compound	space group	theory	remark	magnetic moment [Bohr magnetons per atom]
Al4Ni3Co	No. 229	DFT (PBE)	-	0.13
CsZnAsSe4	I222	r2SCAN meta-GGA	-	0.00
CoFeO2(OH)2	Pm	r2SCAN meta-GGA	-	0.00
LiOH·H2O	No. 6	r2SCAN+D4	-	0.00
TmAgSn	P-62m	r2SCAN meta-GGA	4f moments left out	0.00
Rb3AuSn4	Pmmn	r2SCAN+rVV10	-	0.00
BiAgSBr2	No. 63	optB86b-vdW	-	0.00
β-WP2	-	r2SCAN+rVV10	-	0.00
AuFeK2Cl6	No. 14	r2SCAN+rVV10	-	0.00
C5H2NBrCl4	No. 1	r2SCAN+D4	-	0.00
CuCoHf2	No. 225	r2SCAN meta-GGA	-	0.12
Zr5NiSb9	P4/n	DFT (PBE)	-	0.00
alpha-Ga2O3	R-3c	HSE06 hybrid DFT	-	0.00
Th4BaN5	No. 129	r2SCAN+rVV10	-	0.00
Ba5CaC12O12N12	P-1	r2SCAN+rVV10	-	0.00
CoNiO3	No. 146	HSE06 hybrid DFT	-	0.20
SnCaRb2Po4	No. 10	r2SCAN+rVV10	-	0.00
MgAl2S4	Fd-3m	HSE06 hybrid DFT	-	0.00
PbHgSr2	No. 225	r2SCAN meta-GGA	-	0.00
SrMnO2	Cmcm	r2SCAN+rVV10	-	0.00
Ba2ScPaO6	Fm-3m	r2SCAN meta-GGA	-	0.00
Ru2YAs2	No. 139	r2SCAN meta-GGA	-	0.00
AuKS2	No. 127	HSEsol	-	0.00
Sn4TlBa	No. 191	r2SCAN+rVV10	-	0.00